Pd6InPb (Fm-3m) | r²SCAN | conventional cell volume 525.4 Å³ | number of formula units Z 4
MnSiAl (P42/mmc) | HSE06 (remark: doubtful) | cell volume V (Z = 2) 96.01 Å³
KFeO2 (Pbca) | r2SCAN+U | unit-cell volume (Z = 16) 999.7 Å³
copper cadmium germanium selenide (Fmm2) | PBEsol | unit-cell volume 727.1 Å³ | number of atoms in the cell 32 | volume per atom 22.72 Å³